Computed values

When tetragonal Cd2SbBr [I-42d] is calculated with r2SCAN+rVV10, the E above hull is 77 meV atom⁻¹, the E_coh per atom is 2.09 eV/atom, the volumetric mass density is 5.19 g cm⁻³ and the DFT+SOC formation energy is -0.354 eV/atom.
When orthorhombic NaW2O5(AsO4) [P212121] is calculated with DFT (r2SCAN), the E above hull is 0.0 meV atom⁻¹, the E_coh per atom is 5.55 eV/atom, the volumetric mass density is 5.71 g cm⁻³ and the DFT+SOC formation energy is -2.046 eV/atom.
We ran r2SCAN+rVV10 on monoclinic rubidium potassium gadolinium iodide (Rb2KGdI6) [C2] and found that its E above hull is 57 meV atom⁻¹, its E_coh per atom is 3.19 eV/atom, its volumetric mass density is 3.86 g cm⁻³ and its DFT+SOC formation energy is -1.619 eV/atom.
When NaLiPuCl6 [P-31c] is calculated with r2SCAN+U, the E above hull is 0.0 meV atom⁻¹ and the volumetric mass density is 3.46 g cm⁻³.
We ran r2SCAN+rVV10 on monoclinic C10H15NO [P21] and found that its E above hull is 213 meV atom⁻¹, its E_coh per atom is 4.52 eV/atom and its volumetric mass density is 1.28 g cm⁻³.
We ran r2SCAN+rVV10 on triclinic C24H16Cu4N30 [P-1] and found that its E above hull is 385 meV atom⁻¹, its E_coh per atom is 4.92 eV/atom and its volumetric mass density is 2.05 g cm⁻³.
When Ca4SnAs [P4/mmm] is calculated with DFT (r2SCAN), the E above hull is 54 meV atom⁻¹, the E_coh per atom is 3.32 eV/atom, the volumetric mass density is 3.07 g cm⁻³ and the DFT+SOC formation energy is -0.913 eV/atom.
We ran DFT (r2SCAN) on BaSr2MoN4 [Pmn21] and found that its E above hull is 80 meV atom⁻¹, its E_coh per atom is 4.85 eV/atom and its volumetric mass density is 4.76 g cm⁻³.
When Cs2PtI2Br4 [I4/mmm] is calculated with r2SCAN+rVV10, the E above hull is 5 meV atom⁻¹, the E_coh per atom is 2.98 eV/atom, the volumetric mass density is 5.38 g cm⁻³ and the DFT+SOC formation energy is -1.135 eV/atom.
We ran DFT (r2SCAN) on rhombohedral YAg(SeO4)2 [R-3] and found that its E above hull is 50 meV atom⁻¹, its E_coh per atom is 4.23 eV/atom and its volumetric mass density is 4.78 g cm⁻³.
We ran r2SCAN+rVV10 on monoclinic CsKSiSe2S [C2/m] and found that its E above hull is 5 meV atom⁻¹, its E_coh per atom is 3.72 eV/atom and its volumetric mass density is 3.37 g cm⁻³.
When monoclinic C14H18Cl2N2O2Pd [P21/c] is calculated with r2SCAN+rVV10, the E above hull is 201 meV atom⁻¹, the E_coh per atom is 4.65 eV/atom and the volumetric mass density is 1.86 g cm⁻³.